DFT results

| formula | space group | functional | result |
|---|---|---|---|
| C20H28N2O4 | P-1 | r2SCAN+rVV10 | ΔE_hull 140 meV per atom; cohesive energy Ec 4.69 eV/atom; calculated density 1.34 g cm⁻³ |
| NbSn6OF15 | Cc | DFT-r2SCAN | ΔE_hull 0.0 meV per atom; cohesive energy Ec 4.43 eV/atom; calculated density 4.52 g cm⁻³; formation enthalpy with spin-orbit coupling -2.591 eV/atom |
| Zn2CdBaF8 | P-1 | DFT-r2SCAN | ΔE_hull 83 meV per atom; cohesive energy Ec 3.99 eV/atom; calculated density 5.01 g cm⁻³ |
| tavorite-type LiMgSO4F | - | DFT-r2SCAN | ΔE_hull 2 meV per atom; cohesive energy Ec 4.72 eV/atom; calculated density 2.78 g cm⁻³ |